DFT-HSE06 run on MgMoF6 (R-3) finished: cell volume (hexagonal axes) = 362.7 Å³, number of formula units Z = 3
DFT-PBEsol run on AgRhSe2 (R-3m) finished: unit cell volume (hexagonal axes, 12 atoms) = 223.8 Å³
DFT-PBEsol run on NaLuO2 (P63/mmc) finished: unit cell volume (Z = 2) = 105.2 Å³
DFT-r2SCAN run on Ta2VIr3Rh3Co3 (P-1) finished: volume of the conventional unit cell (12 atoms) = 160.8 Å³
DFT-r2SCAN run on Al4TeS3Se2 (Cm) finished: volume of the unit cell = 535.9 Å³, number of atoms in the cell = 20
DFT-r2SCAN run on TaIrCo (P63/mmc) finished: unit cell volume = 82.69 Å³, number of atoms in the cell = 6
EAM (force field) run on NiAl3 (I4/mmm) finished: volume of the conventional unit cell (Z = 2) = 123.2 Å³
DFT-PBEsol run on ScTaO4 (P-4m2) finished: volume of the conventional unit cell (6 atoms) = 62.54 Å³
r²SCAN+U run on La2Cu2O5 (C2/c) finished: cell volume (108 atoms) = 1403 Å³
SevenNet-0 (machine-learned potential) run on LaH3O3 (P63) (remark: doubtful) finished: cell volume = 146.0 Å³, number of formula units Z = 2
DFT-PBE run on LaPtSi (I41md) finished: cell volume (Z = 4) = 268.3 Å³, volume per atom = 22.36 Å³
DFT-r2SCAN run on NaBaAlS3 (Pnma) finished: cell volume V = 1204 Å³, number of formula units Z = 8